DFT results

SOGGA run on Ti2BTe [R-3m] finished: cell volume V (hexagonal axes, 12 atoms) = 187.7 Å³
DFT (LDA) run on tetragonal LaCo2As2 [I4/mmm] finished: cell volume (10 atoms) = 163.1 Å³
AM05 run on monoclinic HfNiTi2Si4 [Pm] (remark: doubtful: it relaxed to a cell whose proportions differ from the given one's by over 8%) finished: conventional cell volume = 117.0 Å³, number of formula units Z = 1
LAK run on tetragonal TmAu2 [I4/mmm] finished: volume of the unit cell = 128.0 Å³, number of atoms in the cell = 6
DFT-r2SCAN run on CuMg7O8 [P4/mmm] finished: cell volume V (Z = 1) = 148.6 Å³
DFT-PBE run on cubic ordered InSb0.25As0.75 [P-43m] finished: volume of the unit cell = 250.3 Å³, number of atoms in the cell = 8, volume per atom = 31.29 Å³
DFT-r2SCAN run on SrAlSn [P3m1] finished: unit-cell volume = 88.02 Å³, number of formula units Z = 1
DFT-r2SCAN run on monoclinic Cs2Ba2PuO6 [C2/m] finished: volume of the unit cell = 513.9 Å³, number of atoms in the cell = 22
DFT-r2SCAN run on orthorhombic Al2Si34C35O [Fmm2] finished: conventional cell volume (Z = 4) = 2992 Å³
DFT-PBEsol run on BaAu5 [P6/mmm] finished: unit cell volume (Z = 1) = 128.3 Å³
DFT-PBE run on Y3ScCu4 [Im-3m] finished: unit cell volume = 322.6 Å³, number of formula units Z = 2, volume per atom = 20.16 Å³
r2SCAN+U run on Ba2PrV3O11 [P21/c] finished: volume of the unit cell (68 atoms) = 1061 Å³
DFT (LDA) run on trigonal NbPt2SSe5 [P3m1] finished: volume of the unit cell (9 atoms) = 178.8 Å³
DFT-r2SCAN run on rock-salt LaTe [Fm-3m] finished: cell volume V (Z = 4) = 273.4 Å³
DFT-r2SCAN run on tetragonal BaAgSb2 [P4/nmm] finished: volume of the unit cell = 249.2 Å³, number of atoms in the cell = 8, volume per atom = 31.15 Å³
DFT-r2SCAN run on monoclinic KTmAgO2 [P2/m] finished: unit-cell volume (Z = 16) = 1279 Å³, volume per atom = 15.99 Å³
PBE+U run on delafossite CuInO2 finished: unit cell volume (hexagonal axes) = 173.0 Å³, number of atoms in the cell = 12
DFT-r2SCAN run on orthorhombic TiHfB2 [Amm2] finished: unit cell volume = 94.29 Å³, number of formula units Z = 2
PET-OMat-S (machine-learned potential) run on orthorhombic Pb3CdSn2Te6 [Cmmm] finished: cell volume = 805.7 Å³, number of formula units Z = 2
r2SCAN+rVV10 run on orthorhombic La2NiGe3 [Pmm2] finished: unit cell volume = 132.1 Å³, number of atoms in the cell = 6
r2SCAN0 run on β-FeSe [P4/nmm] finished: unit-cell volume (Z = 2) = 93.32 Å³, volume per atom = 23.33 Å³
DFT-HSE06 run on Au5Sn [R32] finished: volume of the unit cell (hexagonal axes) = 331.3 Å³, number of formula units Z = 3, volume per atom = 18.41 Å³
DFT-HSE06 run on rhombohedral Y20Hf9N32 [R32] finished: unit cell volume (hexagonal axes, 183 atoms) = 2593 Å³, volume per atom = 14.17 Å³
PBE+D3(BJ) run on monoclinic W2Se3S [Cm] finished: cell volume V = 462.5 Å³, number of formula units Z = 4